Computed values

Zn2W3O8 (P63mc), temperature: 300, grain: 50 by r²SCAN+U -> κ_ph ∥ c (300 K, BTE, r2SCAN with Hubbard U) 6.86 W/m·K, κ_L/κ_L,bulk for 50 nm grains at 300 K (r2SCAN+U) 39 %